First-principles data

Crystal & Symmetry & Functional & Result \\
\hline
monazite-type SrSeO$_4$ & - & B3LYP & volume of the unit cell (24 atoms) 365.3 Å³; volume per atom 15.22 Å³ \\
rhombohedral CaZnSn$_2$ & R3m & r2SCAN meta-GGA & unit cell volume (hexagonal axes, Z = 6) 640.3 Å³ \\
orthorhombic MgGa$_2$O$_4$ & Pnma & PET-OMAD-S (machine-learned potential) & conventional cell volume (Z = 4) 266.5 Å³; volume per atom 9.517 Å³ \\
hexagonal AlB$_3$P$_4$ & P$\bar{6}$m2 & DFT-LDA & unit cell volume (8 atoms) 140.0 Å³ \\
CaCl2 & R-3m & r2SCAN+D3(BJ)-ATM & unit cell volume (hexagonal axes, 9 atoms) 247.3 Å³; volume per atom 27.48 Å³ \\
tetragonal Tm$_5$Al$_2$Si & I4/mcm & r2SCAN meta-GGA & cell volume 765.8 Å³; number of atoms in the cell 32 \\
cubic Ti$_2$TaNb & F$\bar{4}$3m & r2SCAN meta-GGA & conventional cell volume (16 atoms) 283.5 Å³ \\
orthorhombic In$_2$AlAsSb$_2$ & Imm2 & DFT-LDA & unit cell volume 355.9 Å³; number of atoms in the cell 12 \\
tetragonal Y$_2$CoTiO$_6$ & P4/mmm & DFT (PBE) & unit cell volume (Z = 1) 111.5 Å³ \\
WSeTe & R3m & PBE+D3(BJ) & volume of the unit cell (hexagonal axes) 197.5 Å³; number of formula units Z 3 \\
tetragonal Ga$_4$CN$_2$O & I$\bar{4}$2m & DFT (PBEsol) & unit cell volume 188.2 Å³; number of atoms in the cell 16 \\
YTiBSe & P63mc & DFT (PBE) & cell volume 143.0 Å³; number of atoms in the cell 8; volume per atom 17.87 Å³ \\
trigonal AuIn & P$\bar{3}$m1 & DFT (PBE) & unit cell volume (Z = 2) 97.79 Å³ \\
monoclinic AuSbI$_2$Br$_2$ & C2 & r2SCAN meta-GGA & cell volume V 480.5 Å³; number of formula units Z 2 \\
tetragonal Be$_2$CdHgSe$_4$ & I$\bar{4}$2m & PET-OMAD-S (machine-learned potential) & cell volume 352.7 Å³; number of formula units Z 2 \\
monoclinic Li$_2$LuBiTe$_4$ & P2/m & rMS-RPBEl & volume of the unit cell 232.7 Å³; number of atoms in the cell 8; volume per atom 29.09 Å³ \\